Simulation summary

Calculations on AgTi2S4 in Fd-3m with DFT (r2SCAN) yield an orbital-resolved DOS at E_F for Ag 4d (eV⁻¹ per Ag atom) of 0.023, an orbital-resolved DOS at E_F for Ti 3d (eV⁻¹ per Ti atom) of 1.10 and an orbital-resolved DOS at E_F for S 3p (eV⁻¹ per S atom) of 0.070.
With DFT (r2SCAN), we obtain for Rh2CrGa in Fm-3m an orbital-resolved DOS at E_F for Rh 4d (eV⁻¹ per Rh atom) of 1.06, an orbital-resolved DOS at E_F for Cr 3d (eV⁻¹ per Cr atom) of 1.52, an orbital-resolved DOS at E_F for Ga 4s (eV⁻¹ per Ga atom) of 0.007 and an orbital-resolved DOS at E_F for Ga 4p (eV⁻¹ per Ga atom) of 0.13.
With DFT (r2SCAN), we obtain for Ba₃YRh₂O₉ in P-3m1, #164 an orbital-resolved DOS at E_F for Ba 5d (eV⁻¹ per Ba atom) of 0.070, an orbital-resolved DOS at E_F for Y 4d (eV⁻¹ per Y atom) of 0.029, an orbital-resolved DOS at E_F for Rh 4d (eV⁻¹ per Rh atom) of 1.23 and an orbital-resolved DOS at E_F for O 2p (eV⁻¹ per O atom) of 0.23.
Calculations on Au₅Sn₄Sb in R-3m, #166 with DFT (r2SCAN) yield an orbital-resolved DOS at E_F for Au 5d (eV⁻¹ per Au atom) of 0.10, an orbital-resolved DOS at E_F for Sn 5s (eV⁻¹ per Sn atom) of 0.074, an orbital-resolved DOS at E_F for Sn 5p (eV⁻¹ per Sn atom) of 0.61, an orbital-resolved DOS at E_F for Sb 5s (eV⁻¹ per Sb atom) of 0.038 and an orbital-resolved DOS at E_F for Sb 5p (eV⁻¹ per Sb atom) of 0.71.
With DFT (r2SCAN), we obtain for LiPdGa in P-3m1, #164 an orbital-resolved DOS at E_F for Pd 4d (eV⁻¹ per Pd atom) of 0.20, an orbital-resolved DOS at E_F for Ga 4s (eV⁻¹ per Ga atom) of 0.090 and an orbital-resolved DOS at E_F for Ga 4p (eV⁻¹ per Ga atom) of 0.46.
Calculations on Ca3CeV4O12 in Pm with r2SCAN+U yield an orbital-resolved DOS at E_F for Ca 3d (eV⁻¹ per Ca atom) of 0.006, an orbital-resolved DOS at E_F for Ce 5d (eV⁻¹ per Ce atom) of 0.015, an orbital-resolved DOS at E_F for Ce 4f (eV⁻¹ per Ce atom) of 1.50, an orbital-resolved DOS at E_F for V 3d (eV⁻¹ per V atom) of 0.38 and an orbital-resolved DOS at E_F for O 2p (eV⁻¹ per O atom) of 0.036.
With DFT (r2SCAN), we obtain for La2ScPt3Sn4 in P-4m2 an orbital-resolved DOS at E_F for La 5d (eV⁻¹ per La atom) of 0.43, an orbital-resolved DOS at E_F for La 4f (eV⁻¹ per La atom) of 0.085, an orbital-resolved DOS at E_F for Sc 3d (eV⁻¹ per Sc atom) of 0.68, an orbital-resolved DOS at E_F for Pt 5d (eV⁻¹ per Pt atom) of 0.23, an orbital-resolved DOS at E_F for Sn 5s (eV⁻¹ per Sn atom) of 0.046 and an orbital-resolved DOS at E_F for Sn 5p (eV⁻¹ per Sn atom) of 0.28.
With DFT (r2SCAN), we obtain for CaScCu₂Si₂ in P-3m1, #164 an orbital-resolved DOS at E_F for Ca 3d (eV⁻¹ per Ca atom) of 0.39, an orbital-resolved DOS at E_F for Sc 3d (eV⁻¹ per Sc atom) of 0.46, an orbital-resolved DOS at E_F for Cu 3d (eV⁻¹ per Cu atom) of 0.19 and an orbital-resolved DOS at E_F for Si 3p (eV⁻¹ per Si atom) of 0.63.